Computed values

HSE run on amorphous ZrO2, substitutional C impurity at the Zr site, site-to-site average (remark: this method missed its lab check; a learned potential made the glass) finished: vertical level position in the gap measured from EV, charge change -2 to -1 = 1.03 eV, energy separation from the vertical -2 → -1 level up to the conduction band edge = 4.18 eV
HSE run on amorphous InGaZnO4, C on Ga's site, mean over sites (remark: this method missed its lab check; a learned potential made the glass; only 2 of 6 sites gave a value) finished: vertical level position in the gap measured from EV, charge change -1 to 0 = 0.68 eV, energy separation from the vertical -1 → 0 level up to the conduction band edge = 2.06 eV
HSE run on amorphous GeO2, interstitial H, mean over sites (remark: this method missed its lab check; a learned potential made the glass; often inside a band) finished: vertical level position in the gap measured from EV, charge change 0 to -1 = 5.49 eV, energy separation from the vertical 0 → -1 level up to the conduction band edge = -0.30 eV
HSE run on amorphous Si2N2O, Ag in an interstitial position, site-to-site average (remark: this method missed its lab check in oxides; a learned potential made the glass; only 3 of 6 sites gave a value) finished: vertical level position in the gap measured from EV, charge change +1 to 0 = 3.73 eV, energy separation from the vertical +1 → 0 level up to the conduction band edge = 0.79 eV
HSE run on amorphous Ga2O3, Ga vacancy, site-to-site average (remark: this method missed its lab check; a learned potential made the glass; only 2 of 6 sites gave a value) finished: vertical level position in the gap measured from EV, charge change -2 to -1 = 0.38 eV, energy separation from the vertical -2 → -1 level up to the conduction band edge = 3.38 eV
HSE run on amorphous Al2O3, substitutional Sc impurity at the Al site, site-to-site average (remark: this method missed its lab check; a learned potential made the glass; only 2 of 6 sites gave a value) finished: vertical level position in the gap measured from EV, charge change +1 to 0 = 2.29 eV, energy separation from the vertical +1 → 0 level up to the conduction band edge = 3.33 eV
HSE run on amorphous AlN, substitutional Gd impurity at the Al site, site-to-site average (remark: this method missed its lab check in oxides; a learned potential made the glass; only 1 of 6 sites gave a value) finished: vertical level position in the gap measured from EV, charge change -1 to 0 = 2.18 eV, energy separation from the vertical -1 → 0 level up to the conduction band edge = 1.42 eV
HSE run on amorphous SiO2, Ti in an interstitial position, site-to-site average (remark: this method missed its lab check; a learned potential made the glass; HSE06 spreads holes too much in silica; only 3 of 6 sites gave a value) finished: vertical level position in the gap measured from EV, charge change +1 to 0 = 7.09 eV, energy separation from the vertical +1 → 0 level up to the conduction band edge = 0.39 eV